First-principles data

r2SCAN predicts that intermetallic TiTaWAl in F-43m has a cell volume per atom of 16.4 Å^3/atom.

r2SCAN+rVV10 predicts that La5Sb2Te2 in I4/mmm has a net magnetization of 0.00 Bohr magnetons per atom.

r2SCAN predicts that CuAs2O6 in C2/c (remark: has imaginary modes) has a most negative phonon frequency of -48 cm^-1, a largest phonon frequency in the Brillouin zone of 982 cm^-1 and a maximum longitudinal phonon frequency at the Gamma point of 982 cm^-1.

r2SCAN+SOC gives Cs2Te2 (cesium telluride) in Pbam (remark: The undoped crystal's own electrons and holes change the coefficient by 10 μV/K or more up to 10¹⁸ per cm³ at 900 K, and the second set's often at heavier doping and lower temperature too. Those values hang on the gap, and on giving electrons and holes the same relaxation time. r2SCAN usually makes a gap too narrow. HSE06 gives these bands a gap of 1.74 eV) an intrinsic electrical conductivity in the a direction divided by the relaxation time at 600 K of 2.2e-05 ×10¹⁸ per Ω m s, an intrinsic electrical conductivity in the a direction divided by the relaxation time at 900 K of 0.0024 ×10¹⁸ per Ω m s, an intrinsic σ/τ along b at 600 K of 2.2e-05 ×10¹⁸ per Ω m s, an intrinsic σ/τ along b at 900 K of 0.0026 ×10¹⁸ per Ω m s, an undoped conductivity σ along lattice vector c divided by scattering time τ at 600 K of 5.1e-05 ×10¹⁸ per Ω m s and an undoped conductivity σ along lattice vector c divided by scattering time τ at 900 K of 0.0051 ×10¹⁸ per Ω m s.

r2SCAN+rVV10 predicts that (SiO2)0.789(Al2O3)0.081(SrO)0.13 glass (remark: a learned potential made the glass) has a harmonic specific heat at 100 K of 0.257 J/g·K, a harmonic specific heat at 150 K of 0.393 J/g·K, a harmonic specific heat at 200 K of 0.505 J/g·K, a harmonic specific heat at 250 K of 0.598 J/g·K, a harmonic specific heat at room temperature of 0.676 J/g·K and a harmonic specific heat at 400 K of 0.794 J/g·K.

r2SCAN gives intermetallic Nb5Cr in Cmmm a density ρ of 8.449 g/cm^3, a mean nearest-neighbor separation of 2.687 Å, a unit-cell edge length a of 4.701 Å, a lattice constant b of 13.35 Å, a c of 3.236 Å and an average bond length from Nb to its 8 closest atoms of 2.816 Å.

PBEsol gives intermetallic AuRh in P-6m2 (on the lattice of IrRh) a DOS near E_F (about ±0.2 eV) of 1.567 states/eV per atom, a near-E_F spin polarization of -13.65 %, a maximum local spin moment of 0.270 μB, an isotropically averaged Drude plasma energy of 6.643 eV, a basal-plane Drude plasma energy ħω_p of 6.512 eV and an intraband plasma frequency ω_p (E ∥ c) of 6.897 eV.

HSE06 predicts that intermetallic Y2CoIr2Rh in C2/m has a cell volume per atom of 16.8 Å^3/atom.

r2SCAN+rVV10 gives CsSbO3 in R-3 a cell volume per atom of 18.5 Å^3/atom.

r2SCAN gives Ca2Pd4Ga3Sn in P-4m2 a volume-normalized absorption cross section of a small nanosphere in water (400–700 nm) of 33 μm²/μm³ and a volume-normalized absorption cross section of a small nanosphere in water (700–1350 nm) of 3.6 μm²/μm³.

PBEsol gives UFe4Si4 in I4/m (+2.4% biaxial strain in the (001) plane) (remark: not the ground state; doubtful) an average in-plane stress (tensile positive) of 5.091 GPa.

r2SCAN+rVV10 gives CuC12N4H8Br2 in P-1 a distance to the convex hull of 305 meV per atom, an atomisation energy per atom of 5.06 eV per atom and a density ρ of 2.29 g/cm^3.

r2SCAN+SOC gives Tl4Pa3SbO12 in Im-3m a spin-orbit splitting energy Δ_0 of the valence band of 0.036 eV, a valence-band spin splitting Δ_v of 0.00 meV, a k-linear spin-splitting coefficient of the valence band of 0.00 eV Å, a spin-orbit-induced spin splitting in the conduction band of 0.00 meV and a spin-splitting parameter α of the conduction band of 0.00 eV Å.

r2SCAN+rVV10 predicts that amorphous Si70Ge20Sr10 oxide (remark: a learned potential made the glass) has an average Ge Born effective charge Z* of 3.23 e, an average O Born effective charge Z* of -1.66 e, an average Si Born effective charge Z* of 3.24 e and an average Sr Born effective charge Z* of 2.41 e.

HSE06 gives Cu3Si (copper silicide) in Cmmm a DOS near E_F (about ±0.2 eV) of 0.231 states/eV per atom and a mean Fermi speed of 10.46 10⁵ m/s.

r2SCAN predicts that BaScSe2F in P4/mmm has a Froehlich coupling parameter of the electron polaron of 1.70, an e⁻ polaron binding energy of 58 meV, an electron polaron effective mass of 0.54 mₑ, a Fröhlich polaron coupling constant for holes of 1.77, a hole polaron binding energy of 60 meV and an effective mass of the hole polaron of 0.63 mₑ.

r2SCAN predicts that ZnSiN2 in I-42d has an average electron effective mass of 0.35 mₑ.

LDA predicts that a nanosheet of InSb2Se (two layers, parallel, Sb over Sb) (remark: doubtful) has a vacuum work function of 5.30 eV.

BLYP predicts that intermetallic Sr2CaAl3 in P4/mmm (on the lattice of Sr2CaMg3) has a DOS near E_F (about ±0.2 eV) of 0.690 states/eV per atom.

HSE06 predicts that Mg5ZnTe6 in P-31m (-1% uniaxial strain along [0001]) has a lowest optical phonon frequency at Γ (imaginary shown as negative) of 53.08 cm^-1.

DD-RSH-CAM gives BaV2PdO8 (barium vanadium palladium oxide) in P-3 a calculated band gap of 4.47 eV.

r2SCAN+U gives Zn2MnSbO6 in P1 (at 600 K) a lattice thermal conductivity of 3.0 W/m·K, a lattice thermal conductivity κ_l in the absence of isotopic disorder of 3.0 W/m·K, a lattice thermal conductivity at a grain size of 100 nm of 2.4 W/m·K, a phonon thermal diffusivity D_ph of 0.83 mm²/s, a constant-volume heat capacity of 3.59 MJ/(m³ K) and a heat-capacity-weighted anharmonic linewidth-to-frequency ratio in percent of 5.4.

r2SCAN+U+rVV10 gives SrNi2(AsO4)2 in R-3 a net magnetization of 0.00 Bohr magnetons per atom.

r2SCAN+rVV10 predicts that Eu2GeI6 in P-31m has a cell volume per atom of 41.1 Å^3/atom.

PBEsol predicts that intermetallic Zr2HfGa5 in I4mm has a cell volume per atom of 17.4 Å^3/atom.

Boltzmann equation in the hybrid HSE06 gives Mg2CdSe3 in Cc a κ_L,max/κ_L,min at room temperature (HSE06, BTE) of 1.19, a lowest principal lattice thermal conductivity (LTC) at room temperature from an HSE06 phonon BTE calculation of 5.68 W/m·K, a mean ratio of phonon linewidth to phonon frequency at room temperature from the Boltzmann equation with HSE06 force constants of 0.90 % and an orientation-averaged phonon thermal conductivity at room temperature calculated with the HSE06 hybrid functional of 6.15 W/m·K.

r2SCAN+rVV10, Reuss's bound at 300 K predicts that intermetallic Na3Bi in Fm-3m has a vdW-corrected r2SCAN Reuss bound on the bulk modulus at room temperature of 18.9 GPa.

HSE06 gives NiIrO4 (nickel iridium oxide) in P2/c a highest Ni on-site moment magnitude within atom-centered spheres of 1.56 μB, a highest Ir on-site moment magnitude within atom-centered spheres of 0.95 μB and a highest O on-site moment magnitude within atom-centered spheres of 0.33 μB.

PBEsol gives ZrTaAlC in P-6m2 a lowest optical phonon frequency at Γ (imaginary shown as negative) of 65.55 cm^-1, an ab-plane electron-phonon resistivity at room temperature of 30.90 uOhm cm, a ρ_c (phonon-limited, 300 K) of 46.35 uOhm cm, an electron-phonon coupling strength λ of 0.412 and an average distance an electron travels between collisions at room temperature of 6.179 nm.

RPA+ on HSE06's orbitals predicts that a neutral F vacancy in YOF (rhombohedral, charge 0, unpaired electrons: 1) (remark: not checked against measurements) has a formation energy E_f for μ = ½E(isolated F2) of 6.89 eV.

r2SCAN+U predicts that Na3Cr3SnO8 (sodium chromium tin oxide) in R-3m has an electron effective mass in the ab plane of 1.6 mₑ and an electron m* (∥ c) of 10 mₑ.

HSE06 predicts that SrMg2N2 (strontium magnesium nitride) in P-3m1 has a calculated band gap of 2.91 eV.